Calculated properties

Q: What does phonons at Γ and the response to a field (r2SCAN) give for rutile TiO2 [P42/mnm] (temperature: 900, bands: hse06, carriers: holes, doping: 19)?
A: The polar phonon's effective energy is 92 meV.